Computed values

orthorhombic CrPS3 (Pnma); r²SCAN+rVV10; Neel temperature 52 K; mean field temperature 307 K; Curie Weiss temperature -307 K; magnon bandwidth 51 meV; fastest magnon speed 13 km/s; slowest magnon speed 4.5 km/s